Calculated properties

At the r²SCAN level, AgZr2S4 (Fd-3m) shows a field gradient's asymmetry (S) of 0.00, a quadrupole coupling size (S) of 3.93 MHz and a highest NQR line (S) of 1.97 MHz. According to HSE06+SOC, valence-band holes in monoclinic zinc metasilicate pyroxene has a Seebeck coefficient at 600 K (doping 1e+18 per cm³) of 816 μV/K, a Seebeck coefficient at 600 K (doping 1e+19 per cm³) of 618 μV/K, a Seebeck coefficient at 600 K (doping 1e+20 per cm³) of 421 μV/K and a Seebeck coefficient at 600 K (doping 1e+21 per cm³) of 230 μV/K. According to r²SCAN, monoclinic Sr2N2Br (No. 15) has an energy above hull of 3 meV/atom, a cohesive energy of 4.16 eV/atom and a density of 4.42 g/cm³. According to HSE, monoclinic CdK2Br2Cl2 (No. 12) has a density of 3.183 g/cm³, a mean distance to the nearest neighbour of 2.841 Å, a lattice constant a of 14.69 Å, a lattice constant b of 4.184 Å, a lattice constant c of 8.302 Å and a β of the conventional cell of 120.5 °. According to r²SCAN+U, CaCu3O4 (Pm-3n) has a largest atomic moment of 0.59 μB, a magnetisation of 0.00 T and a lead of parallel spins over the best other order of -73.8 meV per magnetic atom. At the r²SCAN level, orthorhombic yttrium oxytungstate (No. 19) shows an energy of a vacancy of O in a face of 4.19 eV. At the r²SCAN level, rhombohedral Mn2TaPaH6 (No. 166) shows a sizes of spin moments (with spin-orbit coupling, Pa) of 0.34 μB and a sizes of spin moments (with spin-orbit coupling, Mn) of 0.29 μB. At the HISS+SOC level, tetragonal AgAuCaGe2 (No. 119) shows a density of states within about 0.2 eV of the Fermi level of 0.252 states/eV per atom. According to r²SCAN+SOC, cubic Cd6Ru (No. 225) has a calculated band gap of 0.00 eV. According to r²SCAN, hexagonal Ni12Sc2P7 (No. 174) has an energy of formation of -0.80 eV per atom. At the r²SCAN level, orthorhombic Ni4Mg9Y11 (No. 65) shows an energy of formation of -0.20 eV per atom. At the r²SCAN+rVV10 level, altaite (lead telluride) shows an energy of formation of -0.49 eV per atom. Experimentally, it has a formation enthalpy of -73.2 kJ/mol (B1, 298 K). According to r²SCAN+U, CaCrF5 (C2/c) has a largest atomic moment of 2.37 μB, a magnetisation of 0.00 T and a lead of parallel spins over the best other order of -2 meV per magnetic atom. According to r²SCAN, Sr2CaMoO6 (Pmmn) has a mean Bader basin volume (Sr) of 17.8 Å³, a mean Bader basin volume (Ca) of 10.6 Å³, a mean Bader basin volume (Mo) of 8.2 Å³ and a mean Bader basin volume (O) of 14.6 Å³. At the r²SCAN+D3(BJ) level, neutral Ti on the Sc site (next to 4 Hf and 8 Zr) in tetragonal TiZr4HfSc2 (No. 123) (32-atom cell) shows a density of states within about 0.4 eV of the Fermi level of 1.420 states/eV per atom. At the r²SCAN+rVV10 level, tetragonal SnLa4Sb2Te (No. 119) shows an absorption of a small sphere in water (400 to 700 nm) of 13 μm²/μm³ and an absorption of a small sphere in water (700 to 1350 nm) of 6.8 μm²/μm³. According to r²SCAN, Sr7HgTa32O88 (C2) has a density of 7.91 g/cm³, an energy above competing phases of 4 meV/atom and a cohesive energy of 7.20 eV/atom. According to r²SCAN+rVV10, monoclinic C5H6ClN3 (No. 14) has a mean electron mass of 5.80 electron masses. According to LDA, primitive-mixed CuAu CZTS has a lowest optical phonon at the zone centre (negative if imaginary) of 67.93 cm⁻¹. At the r²SCAN level, tetragonal InAg2MgBa (No. 119) shows a shear modulus of 12.8 GPa, a Young's modulus of 35.1 GPa, a Poisson ratio of 0.37, a density of 6.14 g/cm³, a hydrostatic bulk modulus of 44.3 GPa and a universal anisotropy index of 0.93. According to HSE, Zn10Ti19O48 (P1) has a calculated least direct gap of 4.58 eV, a density of 4.40 g/cm³ and an energy above competing phases of 27 meV/atom. At the r²SCAN level, orthorhombic Ga2Ca5As6 (No. 55) shows a lattice thermal conductivity in r2SCAN at 300 K in the best direction of 3.82 W/(m K). According to GGA-PBEsol, orthorhombic Na4ZnMgSi2Se8 (No. 38) (at 2 GPa) (remark: doubtful) has a hole mass (harmonic mean over directions) of 0.942 m_e. At the HSE level, interstitial F in amorphous Hf2Si2O5N2 (remark: this method missed its lab check in oxides; a learned potential made the glass; only 3 of 6 sites gave a value) shows a standard deviation over sites of the vertical level above valence band (charge 0 to -1) of 0.29 eV.